Computed values

Calculations on Cd₂HfTiO₆ [R3] with WC yield a conventional cell volume (hexagonal axes) of 371.7 Å³ and a number of atoms in the cell of 30.
With DFT (r2SCAN), we obtain for BaIn₂PbBi [I4̄m2] a unit cell volume of 338.0 Å³ and a number of formula units Z of 2.
Calculations on HfN2O6F2 [P-3m1] with r²SCAN+D3(BJ) yield a volume of the conventional unit cell of 128.7 Å³ and a number of formula units Z of 1.
Calculations on NiGe₂ [Fm3̄m] with DFT (r2SCAN) yield a cell volume V (12 atoms) of 183.3 Å³.
With hybrid DFT (HSE06), we obtain for Ag₂CdGeS₃Te [Pm] a cell volume V (16 atoms) of 406.5 Å³.
With PET-OMat-S (machine-learned potential), we obtain for KFeSe₂ [C2/c] a volume of the conventional unit cell (Z = 4) of 446.6 Å³.
With DFT (r2SCAN), we obtain for BaPdBi [Pnma] a unit cell volume of 346.3 Å³ and a number of formula units Z of 4.
With DFT (PBEsol), we obtain for CdAs₂O₆ [P3̄1m] a volume of the unit cell (Z = 1) of 100.8 Å³.
Calculations on SrPbI₄ [Pmc2₁] with r²SCAN+rVV10 yield a volume of the unit cell of 494.6 Å³ and a number of formula units Z of 2.
Calculations on HfMoSi₂ [Pmm2] with DFT (PBEsol) yield a unit cell volume (Z = 1) of 63.21 Å³.
Calculations on Sr₂Ni₄Si₃ [I4̄m2] with PET-OMat-S (machine-learned potential) yield a unit cell volume (18 atoms) of 319.2 Å³.
Calculations on Au₂TeS [Cm] with DFT (r2SCAN) yield a cell volume of 207.4 Å³ and a number of formula units Z of 2.
Calculations on Nb₃WMo₆ [Amm2] with DFT (PBEsol) (remark: doubtful: it relaxed to a cell whose proportions differ from the given one's by over 8%) yield a cell volume of 318.7 Å³ and a number of atoms in the cell of 20.
With DFT (PBEsol), we obtain for VFe [I4/mcm] a unit cell volume of 377.6 Å³ and a number of formula units Z of 16.
With PET-OMAD-S (machine-learned potential), we obtain for SrMg₄ [I4/m] a cell volume V (Z = 2) of 273.2 Å³.
With r²SCAN+rVV10, we obtain for ZrSnTe4 [Cmc21] a unit-cell volume of 767.8 Å³, a number of atoms in the cell of 24 and a volume per atom of 31.99 Å³.